r2SCAN+rVV10 predicts that (As2H4)(H2S)6(As4S4)4 (P-1) has a magnetic moment per formula unit of 0.00 μB.